Compound, Space group, Method, Result
rhombohedral Bi7Ge6SbO24, R3, HSE06, unit cell volume (hexagonal axes) 1790 Å³; number of formula units Z 3
ScPdBi, P63/mmc, r²SCAN, unit cell volume (Z = 2) 127.3 Å³
monoclinic Na2ZnTiO4, Pc, r²SCAN, conventional cell volume (Z = 2) 219.2 Å³
monoclinic Pd2PtSn4, C2/m, MACE-MPA-0 (machine-learned potential), unit cell volume 304.6 Å³; number of atoms in the cell 14